First-principles data

Task: estimate the r2SCAN+U result for GaIn$_2$MnO$_6$ (space group P-6m2, no. 187).
Answer: unit-cell volume 115.6 Å³ and number of atoms in the cell 10

Task: estimate the DFT (r2SCAN) result for tetragonal Bi$_2$Pd.
Answer: unit-cell volume 151.4 Å³, number of formula units Z 2 and volume per atom 25.24 Å³

Q: What does DFT (r2SCAN) give for PdRuSc$_2$ (space group Fm-3m, no. 225)?
A: The unit-cell volume is 271.7 Å³ and the number of formula units Z is 4.

Task: estimate the SevenNet-l3i5 (machine-learned potential) result for AlGaN$_2$ (space group Cm, no. 8).
Answer: unit-cell volume 268.1 Å³ and number of formula units Z 6

Q: What does PET-MAD-S 1.6 (machine-learned potential) give for GaYN$_2$ (space group P2/m, no. 10)?
A: The unit-cell volume (12 atoms) is 145.9 Å³ and the volume per atom is 12.16 Å³.

Q: What does DFT (PBE) give for SnZn$_2$GeO$_6$ (space group R3, no. 146)?
A: The unit-cell volume (hexagonal axes) is 337.2 Å³, the number of atoms in the cell is 30 and the volume per atom is 11.24 Å³.

Q: What does MACE-MPA-0 (machine-learned potential) give for AgNiTi$_4$ (space group P4/mmm, no. 123)?
A: The unit-cell volume is 96.01 Å³, the number of formula units Z is 1 and the volume per atom is 16.00 Å³.

Q: What does PET-MAD-S 1.6 (machine-learned potential) give for HfSiC$_2$ (space group Cm, no. 8)?
A: The unit-cell volume (40 atoms) is 478.8 Å³.